Formula & Symmetry & Case & lab value & Method & Remark & Result \\
\hline
CuAgSn & No. 71 & - & - & r2SCAN & - & E$_f$ 0.12 eV atom⁻¹ \\
Au$_4$AtCl$_3$ & No. 35 & - & - & r2SCAN+rVV10 & - & Au–Cl nearest-neighbor distance 2.33 angstrom; Au–At nearest-neighbor distance 2.68 angstrom \\
Ba$_3$Ga$_2$ & No. 15 & - & - & r2SCAN & - & real part of the dielectric function at 633 nm -0.56; imaginary part of the dielectric constant at a wavelength of 633 nm 13 \\
SbO(AsO$_4$) & No. 19 & O-site vacancy (VO), site 4a at 0.19 0.02 0.81 & - & r2SCAN with HSE06 band edges & - & unpaired-spin count for q = +2 0.00; unpaired-spin count for q = 0 0.00; unpaired-spin count for q = -1 1 \\
Ba4Ir6O19 & I23 & - & - & HSE06 & - & calculated E$_g$ 0.95 eV \\
CsGa3S5 & P21/c & at 600 K & - & r2SCAN+rVV10 & - & cutoff frequency for 50% of the phonon heat transport 27 1/cm; cutoff frequency for 90% of the phonon heat transport 144 1/cm \\
ScMnB$_3$C & No. 55 & - & - & r2SCAN & - & magnetic moment 0.00 Bohr magnetons per atom \\
CaMnSnBr$_6$ & No. 163 & - & - & r2SCAN+U+rVV10 & - & unsigned quadrupole coupling constant (QCC) of Mn 0.722 MHz; highest-frequency Mn NQR line 0.217 MHz; Sn-site V$_{zz}$ 0.18 ×10²¹ V/m²; η$_Q$(Sn) 0.00; Br-site V$_{zz}$ 17.5 ×10²¹ V/m²; η$_Q$(Br) 0.87 \\
Sr$_8$Mn$_2$FeN$_8$ & No. 12 & - & - & r2SCAN & - & incompressibility 66 GPa \\
silicon(111)–zinc interface & - & - & Zn on Si: Schottky barrier for electrons 0.75 eV ((111) face, n-type, polycrystalline contact, C-V), Schottky barrier for holes 0.5 eV (p-type) & r2SCAN with HSE06 band edges & - & n-type SBH 0.739 eV; p-type SBH 0.380 eV \\
MoCrNi$_{14}$ & No. 123 & - & - & r2SCAN & - & PDOS(E$_F$) of molybdenum 4d orbitals per eV per atom of Mo 0.75; PDOS(E$_F$) of chromium 3d orbitals per eV per atom of Cr 1.06; PDOS(E$_F$) of nickel 3d orbitals per eV per atom of Ni 1.15 \\
amorphous SiO2/largely crystalline HfO2 with an oxide layer of 50% Sr and 50% Zr, at 10.9×10¹⁴ cations/cm² & - & - & - & r2SCAN with HSE06's opening & a learned potential made the glass; this method failed its lab check & calculated slab band gap 4.915 eV \\
In$_3$Al$_2$AsSb$_4$ & No. 160 & at 0.5 GPa & - & PBEsol & - & lowest optical phonon frequency at Γ (imaginary shown as negative) 26.75 1/cm \\
CuZnAlSe$_3$ & No. 8 & - & - & r2SCAN & - & electron band mass 0.14 m_0 \\
Mn$_2$Rh$_3$Ge & No. 65 & - & - & r2SCAN + spin-orbit coupling & - & magneto-crystalline anisotropy energy density K$_{MCA}$ 0.34 MJ/m³; E$_{MAE}$ 0.088 meV per magnetic atom; magnetic hardness parameter κ 0.50; theoretical maximum energy product 341 kJ/m³; spin magnetisation 1.31 T \\
PtGeS & Pca21 & electrons & - & HSE06 + spin-orbit coupling & - & Seebeck coefficient α for a doping density of 1e+18/cm³ at 600 K -529 uV/K; Seebeck coefficient α for a doping density of 1e+19/cm³ at 600 K -335 uV/K; Seebeck coefficient α for a doping density of 1e+20/cm³ at 600 K -165 uV/K; Seebeck coefficient α for a doping density of 1e+21/cm³ at 600 K -72 uV/K \\
GdTeBr & No. 62 & - & - & r2SCAN+rVV10 & - & incompressibility 39 GPa \\
V2STe3 & P-3m1 & - & - & rVV10 & without LO-TO splitting & top zone-centre optical mode 320 1/cm \\
film of MnIr(112) on uranium dinitride (110) & - & - & - & r2SCAN+rVV10 & - & minimum distance across the interface d$_{min}$ 1.94 angstrom; dipole potential step across the interface 0.85 eV \\
FeCo$_2$Pt & No. 139 & - & - & r2SCAN & - & imaginary part of the interband dielectric function at 3 eV 15; imaginary part of the interband dielectric function at 5 eV 6.0 \\
C9H10BF3N3P & P21 & - & - & r2SCAN+rVV10 & - & a-axis hole effective mass 2.5 m_0; m$_h$* along b 7.6 m_0 \\
Ho$_2$Si$_4$CN$_6$ & No. 14 & P at the Si position (PSi), site 4e at 0.5 0.52 0.25, in the growth that favours it most & - & r2SCAN with HSE06 band edges & further charges may be stable & defect formation energy at the valence band maximum (q = +1) -1.29 eV; defect formation energy at the valence band maximum (q = -1) 6.81 eV \\
BiCdS2Br & C2/m & Fe on Cd's site, site 2a at 0 0 0 & - & HSE06 & - & (4+/3+) level relative to the valence band maximum 0.30 eV; (4+/3+) level's depth below the conduction band minimum 2.28 eV; (3+/1+) level relative to the valence band maximum 0.40 eV; (3+/1+) level's depth below the conduction band minimum 2.18 eV; (1+/0) level relative to the valence band maximum 0.74 eV; (1+/0) level's depth below the conduction band minimum 1.84 eV \\
Sr$_2$Au$_3$In$_4$Bi & No. 115 & - & - & r2SCAN & - & N(E$_F$) including spin-orbit coupling 0.35 per eV per atom \\